{"formula": "monoclinic As8Ca5Ga4Sr", "sg": "C2", "xc": "r2SCAN+D3(BJ)", "unit-cell volume [Å³]": 874.2, "number of formula units Z": 2, "volume per atom [Å³]": 24.28}
{"formula": "CsK2In2AlSe6", "sg": "C2", "xc": "r2SCAN+rVV10", "unit-cell volume [Å³]": 2969, "number of formula units Z": 8, "volume per atom [Å³]": 30.93}
{"formula": "orthorhombic VSe (vanadium monoselenide)", "sg": "Cmcm", "xc": "DFT (PBEsol)", "unit-cell volume [Å³]": 133.9, "number of atoms in the cell": 8}
{"formula": "monoclinic Cs2S3Si", "sg": "C2/m", "xc": "DFT-LDA", "unit-cell volume [Å³]": 728.4, "number of atoms in the cell": 24}
{"formula": "tetragonal AmCrO4Sr", "sg": "I4mm", "xc": "r2SCAN+U", "unit-cell volume [Å³]": 180.7, "number of atoms in the cell": 14}
{"formula": "wurtzite zinc sulfide", "xc": "RPBE", "unit-cell volume [Å³]": 83.68, "number of formula units Z": 2}
{"formula": "orthorhombic CNTi2Zr2", "sg": "Cmmm", "xc": "DFT (PBEsol)", "unit-cell volume (Z = 2) [Å³]": 170.9, "volume per atom [Å³]": 14.24}
{"formula": "NiAs-type PbPt", "xc": "r2SCAN meta-GGA", "unit-cell volume (4 atoms) [Å³]": 89.78}
{"formula": "tetragonal O2Sc2Se", "sg": "I4/mmm", "xc": "MACE-MPA-0 (machine-learned potential)", "unit-cell volume (10 atoms) [Å³]": 149.0}
{"formula": "cubic SiTi3", "sg": "Fm-3m", "xc": "DFT-LDA", "remark": "doubtful", "unit-cell volume [Å³]": 233.2, "number of atoms in the cell": 16, "volume per atom [Å³]": 14.58}
{"formula": "hexagonal AuInPd6", "sg": "P-6m2", "xc": "r2SCAN meta-GGA", "unit-cell volume (8 atoms) [Å³]": 126.2, "volume per atom [Å³]": 15.78}
{"formula": "Bi2Ti2O7", "sg": "P212121", "xc": "r2SCAN+U", "unit-cell volume (44 atoms) [Å³]": 571.1, "volume per atom [Å³]": 12.98}